First-principles data

r2SCAN meta-GGA predicts that NaO₂I (C2/c) has a cell volume of 264.0 Å³ and a number of atoms in the cell of 16.

rMS-RPBEl gives Sc₃Pd₂Sn₄ (P6̄) a cell volume of 192.3 Å³ and a number of atoms in the cell of 9.

DFT (PBE) gives β-NaHSO₄ a cell volume of 349.8 Å³ and a number of atoms in the cell of 28.

r2SCAN meta-GGA predicts that SrRuPdAs₂ (I4̄m2) has a cell volume (Z = 2) of 203.2 Å³.

DFT (PBEsol) gives Mg₃Y₂LuN₃O₃ (C2/m) a cell volume (24 atoms) of 294.5 Å³.

r2SCAN meta-GGA gives V₄WRu₃ (Pmmm) a cell volume (8 atoms) of 109.0 Å³.

r2SCAN meta-GGA predicts that MnTa₅N₃ (Cm) has a cell volume of 235.3 Å³ and a number of atoms in the cell of 18.

HSE12s+SOC predicts that LuSi (Cmcm) has a cell volume (Z = 4) of 161.1 Å³.

r2SCAN meta-GGA gives Ga5V4O16(PO4)·H2O (P1) a cell volume (Z = 1) of 541.9 Å³.

r2SCAN meta-GGA gives Ir₃Pd₅ (C2/c) a cell volume (Z = 4) of 470.7 Å³.

N12 gives La₂Pd₄As₃Sb (P4̄m2) a cell volume of 196.6 Å³ and a number of formula units Z of 1.

DFT (PBEsol) predicts that Ta2Re2S6TeSe (Cm) (remark: doubtful: it relaxed to a cell whose proportions differ from the given one's by over 8%) has a cell volume of 481.2 Å³ and a number of formula units Z of 2.

HSE06 hybrid DFT predicts that Rh3NiAl6 (Amm2) has a cell volume (Z = 2) of 267.9 Å³.

r2SCAN meta-GGA gives CsMgF₃ (Pm3̄m) a cell volume of 74.08 Å³ and a number of formula units Z of 1.

r2SCAN meta-GGA predicts that TlNpWO6 (C2/m) has a cell volume of 629.6 Å³ and a number of formula units Z of 4.

r2SCAN+rVV10 predicts that LiMnSb (P4/nmm) has a cell volume of 116.5 Å³ and a number of atoms in the cell of 6.

r2SCAN meta-GGA gives Au₂RhSn (P4/mmm) a cell volume (Z = 1) of 68.92 Å³.

HISS predicts that SrErIr₄ (F4̄3m) has a cell volume (Z = 4) of 431.4 Å³ and a volume per atom of 17.97 Å³.

OFR2 predicts that TiPdNiSn (F4̄3m) has a cell volume of 242.3 Å³, a number of formula units Z of 4 and a volume per atom of 15.15 Å³.

MACE-MPA-0 (machine-learned potential) predicts that Nb₂O₅ (I4/mmm) has a cell volume of 272.2 Å³ and a number of formula units Z of 2.

DFT (PBEsol) gives Ba₂Zn₃S₅ (Cmmm) a cell volume of 486.0 Å³, a number of atoms in the cell of 20 and a volume per atom of 24.30 Å³.

EAM (force field) predicts that AgAl (P2/m) (remark: doubtful: it relaxed to a cell whose proportions differ from the given one's by over 8%) has a cell volume (8 atoms) of 133.6 Å³ and a volume per atom of 16.70 Å³.

MACE-MPA-0 (machine-learned potential) gives SnAu2InBi (P3m1) a cell volume of 291.9 Å³ and a number of atoms in the cell of 10.

PET-OMat-S (machine-learned potential) gives wurtzite ZnSe (P6₃mc) a cell volume of 94.59 Å³ and a number of formula units Z of 2.

r2SCAN+rVV10 gives Cu2NiWS6 (P63/mmc) a cell volume of 329.4 Å³, a number of atoms in the cell of 20 and a volume per atom of 16.47 Å³.

PET-MAD-S 1.6 (machine-learned potential) predicts that Pd₆CdGa (P6̄m2) has a cell volume of 122.8 Å³ and a number of formula units Z of 1.

r2SCAN meta-GGA predicts that Ti₂WRu (Fm3̄m) has a cell volume of 241.1 Å³ and a number of formula units Z of 4.

DFT (PBEsol) predicts that In₄Ga₂P₃As₃ (Pmm2) has a cell volume of 298.4 Å³, a number of atoms in the cell of 12 and a volume per atom of 24.87 Å³.

Stillinger-Weber (force field) predicts that Hg₅SSeTe₃ (R3m) has a cell volume (hexagonal axes) of 919.3 Å³ and a number of formula units Z of 3.

r2SCAN meta-GGA predicts that Be₃BN₃ (P6₃mc) has a cell volume of 91.28 Å³, a number of atoms in the cell of 14 and a volume per atom of 6.520 Å³.

r2SCAN+U predicts that RbFe₅Ti₅F₃₆ (P2/m) has a cell volume of 939.1 Å³ and a number of atoms in the cell of 47.

optB86b-vdW predicts that CdZn₅Te₆ (R3m) has a cell volume (hexagonal axes) of 1073 Å³, a number of formula units Z of 3 and a volume per atom of 29.82 Å³.